Computed values

tetragonal LaPt2SbAs (No. 129) was studied in r2SCAN, where its E_above_hull equals 42 meV/atom, its cohesive energy per atom equals 5.18 eV atom⁻¹, its DOS at the Fermi level equals 0.28 per eV per atom, its band-structure Sommerfeld coefficient γ_band equals 3.30 mJ/(mol K²), its density equals 11.27 g/cm^3 and its formation energy with SOC equals -1.012 eV atom⁻¹.
cubic NiIrZnIn (No. 216) was studied in r2SCAN, where its E_above_hull equals 79 meV/atom, its cohesive energy per atom equals 4.07 eV atom⁻¹, its DOS at the Fermi level equals 0.41 per eV per atom, its band-structure Sommerfeld coefficient γ_band equals 3.88 mJ/(mol K²), its density equals 12.34 g/cm^3 and its formation energy with SOC equals -0.151 eV atom⁻¹.
Within r2SCAN, rhombohedral Li8Hg2In (No. 166) is found to have an E_above_hull of 13 meV/atom, a cohesive energy per atom of 1.74 eV atom⁻¹, a DOS at the Fermi level of 0.36 per eV per atom, a band-structure Sommerfeld coefficient γ_band of 9.5 mJ/(mol K²), a density of 4.86 g/cm^3 and a formation energy with SOC of -0.315 eV atom⁻¹.
Within r2SCAN, FeRh4CuGa2 (P4/mmm) is found to have an E_above_hull of 0.0 meV/atom, a cohesive energy per atom of 5.00 eV atom⁻¹, a DOS at the Fermi level of 0.35 per eV per atom, a band-structure Sommerfeld coefficient γ_band of 6.72 mJ/(mol K²) and a density of 10.53 g/cm^3.
Within r2SCAN, orthorhombic Ni5PdP2 (No. 71) is found to have an E_above_hull of 68 meV/atom, a cohesive energy per atom of 4.66 eV atom⁻¹, a DOS at the Fermi level of 0.54 per eV per atom, a band-structure Sommerfeld coefficient γ_band of 10.24 mJ/(mol K²) and a density of 8.23 g/cm^3.
Within r2SCAN, Ba2Ni5Zn12 (R-3m) is found to have an E_above_hull of 83 meV/atom, a cohesive energy per atom of 2.54 eV atom⁻¹, a DOS at the Fermi level of 0.51 per eV per atom, a band-structure Sommerfeld coefficient γ_band of 23.0 mJ/(mol K²) and a density of 7.39 g/cm^3.
Within r2SCAN, Sr2Pd3Al4Si (P-4m2) is found to have an E_above_hull of 93 meV/atom, a cohesive energy per atom of 4.15 eV atom⁻¹, a DOS at the Fermi level of 0.51 per eV per atom, a band-structure Sommerfeld coefficient γ_band of 12.0 mJ/(mol K²) and a density of 5.24 g/cm^3.
Within r2SCAN, rhombohedral BaMgAg2 (No. 166) is found to have an E_above_hull of 5 meV/atom, a cohesive energy per atom of 2.61 eV atom⁻¹, a DOS at the Fermi level of 0.52 per eV per atom, a band-structure Sommerfeld coefficient γ_band of 4.92 mJ/(mol K²) and a density of 5.47 g/cm^3.
Within r2SCAN, monoclinic ScHfTa2C4 (No. 10) is found to have an E_above_hull of 0.0 meV/atom, a cohesive energy per atom of 8.00 eV atom⁻¹, a DOS at the Fermi level of 0.19 per eV per atom, a band-structure Sommerfeld coefficient γ_band of 3.52 mJ/(mol K²), a density of 11.25 g/cm^3 and a formation energy with SOC of -0.901 eV atom⁻¹.
Within r2SCAN, hexagonal Au2Ga2Sb (No. 194) is found to have an E_above_hull of 56 meV/atom, a cohesive energy per atom of 3.15 eV atom⁻¹, a DOS at the Fermi level of 0.34 per eV per atom, a band-structure Sommerfeld coefficient γ_band of 3.95 mJ/(mol K²), a density of 10.38 g/cm^3 and a formation energy with SOC of -0.151 eV atom⁻¹.
Within r2SCAN+rVV10, CaSb2P (P4mm) is found to have an E_above_hull of 96 meV/atom, a cohesive energy per atom of 3.39 eV atom⁻¹, a DOS at the Fermi level of 0.34 per eV per atom, a band-structure Sommerfeld coefficient γ_band of 3.16 mJ/(mol K²), a density of 4.68 g/cm^3 and a formation energy with SOC of -0.551 eV atom⁻¹.
tetragonal IrPtIn2 (No. 123) was studied in r2SCAN, where its E_above_hull equals 135 meV/atom, its cohesive energy per atom equals 4.72 eV atom⁻¹, its DOS at the Fermi level equals 0.23 per eV per atom, its band-structure Sommerfeld coefficient γ_band equals 2.20 mJ/(mol K²), its density equals 14.91 g/cm^3 and its formation energy with SOC equals -0.287 eV atom⁻¹.
Within r2SCAN, Ti3RuPd4 (P4/mmm) is found to have an E_above_hull of 26 meV/atom, a cohesive energy per atom of 5.26 eV atom⁻¹, a DOS at the Fermi level of 0.47 per eV per atom, a band-structure Sommerfeld coefficient γ_band of 8.96 mJ/(mol K²) and a density of 9.26 g/cm^3.
Within r2SCAN, trigonal Ta3V8In (No. 156) is found to have an E_above_hull of 78 meV/atom, a cohesive energy per atom of 5.34 eV atom⁻¹, a DOS at the Fermi level of 0.96 per eV per atom, a band-structure Sommerfeld coefficient γ_band of 27.1 mJ/(mol K²), a density of 9.75 g/cm^3 and a formation energy with SOC of -0.039 eV atom⁻¹.
Within r2SCAN, tetragonal SrSc4Ag5 (No. 123) is found to have an E_above_hull of 36 meV/atom, a cohesive energy per atom of 3.46 eV atom⁻¹, a DOS at the Fermi level of 0.68 per eV per atom, a band-structure Sommerfeld coefficient γ_band of 16.1 mJ/(mol K²) and a density of 6.24 g/cm^3.
hexagonal Ba2Pt7Al12 (No. 174) was studied in r2SCAN, where its E_above_hull equals 36 meV/atom, its cohesive energy per atom equals 5.09 eV atom⁻¹, its DOS at the Fermi level equals 0.37 per eV per atom, its band-structure Sommerfeld coefficient γ_band equals 18.3 mJ/(mol K²), its density equals 8.72 g/cm^3 and its formation energy with SOC equals -0.935 eV atom⁻¹.
Y2Ir3PtAl4 (P-4m2) was studied in r2SCAN, where its E_above_hull equals 56 meV/atom, its cohesive energy per atom equals 6.00 eV atom⁻¹, its DOS at the Fermi level equals 0.45 per eV per atom, its band-structure Sommerfeld coefficient γ_band equals 10.6 mJ/(mol K²), its density equals 9.84 g/cm^3 and its formation energy with SOC equals -1.020 eV atom⁻¹.
orthorhombic La6Zn2Ga (No. 69) was studied in r2SCAN, where its E_above_hull equals 20 meV/atom, its cohesive energy per atom equals 3.57 eV atom⁻¹, its DOS at the Fermi level equals 0.71 per eV per atom, its band-structure Sommerfeld coefficient γ_band equals 15.03 mJ/(mol K²) and its density equals 6.26 g/cm^3.
Within r2SCAN, trigonal BaLaIrO6 (No. 149) is found to have an E_above_hull of 157 meV/atom, a cohesive energy per atom of 5.36 eV atom⁻¹, a DOS at the Fermi level of 0.59 per eV per atom, a band-structure Sommerfeld coefficient γ_band of 12.51 mJ/(mol K²), a density of 5.98 g/cm^3 and a formation energy with SOC of -2.021 eV atom⁻¹.
Within r2SCAN+rVV10, LaBiS (P4/nmm) is found to have an E_above_hull of 0.0 meV/atom, a cohesive energy per atom of 5.02 eV atom⁻¹, a DOS at the Fermi level of 0.11 per eV per atom, a band-structure Sommerfeld coefficient γ_band of 0.78 mJ/(mol K²), a density of 7.59 g/cm^3 and a formation energy with SOC of -1.723 eV atom⁻¹.
Ni2Te3 (R-3c) was studied in r2SCAN, where its E_above_hull equals 56 meV/atom, its cohesive energy per atom equals 3.39 eV atom⁻¹, its DOS at the Fermi level equals 0.56 per eV per atom, its band-structure Sommerfeld coefficient γ_band equals 6.60 mJ/(mol K²), its density equals 7.70 g/cm^3 and its formation energy with SOC equals -0.161 eV atom⁻¹. Experiment gives NiTe1.5 (alloy) a density of 7.87 g/cm³ (powder, X-ray density).
tetragonal LaCrRuP2 (No. 119) was studied in r2SCAN, where its E_above_hull equals 57 meV/atom, its cohesive energy per atom equals 5.14 eV atom⁻¹, its DOS at the Fermi level equals 0.35 per eV per atom, its band-structure Sommerfeld coefficient γ_band equals 4.10 mJ/(mol K²) and its density equals 6.62 g/cm^3.
tetragonal Nb4CuP (No. 124) was studied in r2SCAN, where its E_above_hull equals 94 meV/atom, its cohesive energy per atom equals 5.90 eV atom⁻¹, its DOS at the Fermi level equals 0.81 per eV per atom, its band-structure Sommerfeld coefficient γ_band equals 11.52 mJ/(mol K²) and its density equals 8.15 g/cm^3.
cubic Pd6Cu2B (No. 225) was studied in r2SCAN, where its E_above_hull equals 39 meV/atom, its cohesive energy per atom equals 4.44 eV atom⁻¹, its DOS at the Fermi level equals 0.40 per eV per atom, its band-structure Sommerfeld coefficient γ_band equals 8.46 mJ/(mol K²) and its density equals 10.39 g/cm^3.